Simulation summary

Within DFT (r2SCAN), Ru$_2$NbAl [P4/mmm, No. 123] is found to have an energy above the ground-state hull of 77 meV per atom, a cohesive energy of 6.33 eV/atom, a density of states at the Fermi level of 0.13 per eV per atom, a band-structure Sommerfeld coefficient γ$_{band}$ of 1.28 mJ/(mol K²) and a density of 9.20 g/cm^3.
ordered FeTe$_{0.5}$S$_{1.5}$ [Pm, No. 6] was studied in DFT (r2SCAN), where its energy above the ground-state hull equals 156 meV per atom, its cohesive energy equals 3.71 eV/atom, its density of states at the Fermi level equals 0.40 per eV per atom, its band-structure Sommerfeld coefficient γ$_{band}$ equals 2.82 mJ/(mol K²), its density equals 4.85 g/cm^3 and its formation energy per atom including spin-orbit coupling equals -0.298 eV/atom.